Cu6SnGe (space group P-6m2); DFT-r2SCAN; Cu-3d N(E_F) per eV per Cu atom 0.089; Sn-5s N(E_F) per eV per Sn atom 0.050; Sn-5p N(E_F) per eV per Sn atom 0.43; Ge-4s N(E_F) per eV per Ge atom 0.060; Ge-4p N(E_F) per eV per Ge atom 0.42
Y₂Sc₅Ni₂ intermetallic (space group Cmce); DFT-r2SCAN; Y-4d N(E_F) per eV per Y atom 0.99; Sc-3d N(E_F) per eV per Sc atom 0.90; Ni-3d N(E_F) per eV per Ni atom 0.34
barium rhodium oxide Ba₄RhO (space group Cmcm); DFT-r2SCAN; Ba-5d N(E_F) per eV per Ba atom 0.51; Rh-4d N(E_F) per eV per Rh atom 0.19; O-2p N(E_F) per eV per O atom 0.053
Ti₃Zn₅ intermetallic (space group Cmmm); DFT-r2SCAN; Ti-3d N(E_F) per eV per Ti atom 1.10; Zn-3d N(E_F) per eV per Zn atom 0.015
Sc₂Pd₃Al intermetallic (space group P3̄m1); DFT-r2SCAN; Sc-3d N(E_F) per eV per Sc atom 0.67; Pd-4d N(E_F) per eV per Pd atom 0.24; Al-3p N(E_F) per eV per Al atom 0.56
Zr4GaGe (space group P4/mcc); DFT-r2SCAN; Zr-4d N(E_F) per eV per Zr atom 0.85; Ga-4s N(E_F) per eV per Ga atom 0.015; Ga-4p N(E_F) per eV per Ga atom 0.34; Ge-4s N(E_F) per eV per Ge atom 0.014; Ge-4p N(E_F) per eV per Ge atom 0.17
Mg3PdIn (space group C2/m); DFT-r2SCAN; Pd-4d N(E_F) per eV per Pd atom 0.085; In-5s N(E_F) per eV per In atom 0.044; In-5p N(E_F) per eV per In atom 0.49
Mg2In7 (space group P-31m); DFT-r2SCAN; In-5s N(E_F) per eV per In atom 0.13; In-5p N(E_F) per eV per In atom 0.30
Sr₄PdPt intermetallic (space group I4₁/amd); DFT-r2SCAN; Sr-4d N(E_F) per eV per Sr atom 0.13; Pd-4d N(E_F) per eV per Pd atom 0.017; Pt-5d N(E_F) per eV per Pt atom 0.022
La₃Mg₄Pt₄ intermetallic (space group Immm); DFT-r2SCAN; La-5d N(E_F) per eV per La atom 0.92; La-4f N(E_F) per eV per La atom 0.10; Pt-5d N(E_F) per eV per Pt atom 0.13
La₆As₃Te₂Se (space group C2/m); r2SCAN+rVV10; La-5d N(E_F) per eV per La atom 0.64; La-4f N(E_F) per eV per La atom 0.10; As-4s N(E_F) per eV per As atom 0.002; As-4p N(E_F) per eV per As atom 0.062; Te-5s N(E_F) per eV per Te atom 0.002; Te-5p N(E_F) per eV per Te atom 0.070
zirconium cobalt aluminum germanide Zr₃CoAl₃Ge₂ (space group P6̄2m); DFT-r2SCAN; Zr-4d N(E_F) per eV per Zr atom 0.74; Co-3d N(E_F) per eV per Co atom 0.49; Al-3p N(E_F) per eV per Al atom 0.11; Ge-4s N(E_F) per eV per Ge atom 0.006; Ge-4p N(E_F) per eV per Ge atom 0.058
barium platinum boride BaPt₄B₄ (space group I4/m); DFT-r2SCAN; Ba-5d N(E_F) per eV per Ba atom 0.16; Pt-5d N(E_F) per eV per Pt atom 0.15; B-2p N(E_F) per eV per B atom 0.15
Hf2PdCu (space group P4/mmm); DFT-r2SCAN; Hf-5d N(E_F) per eV per Hf atom 1.35; Pd-4d N(E_F) per eV per Pd atom 0.22; Cu-3d N(E_F) per eV per Cu atom 0.27
Cr3Ir (space group Pm-3n); DFT-r2SCAN; Cr-3d N(E_F) per eV per Cr atom 0.92; Ir-5d N(E_F) per eV per Ir atom 0.65
AgMnF5 (space group C2/c); r2SCAN+U; Ag-4d N(E_F) per eV per Ag atom 0.79; Mn-3d N(E_F) per eV per Mn atom 0.19; F-2p N(E_F) per eV per F atom 0.066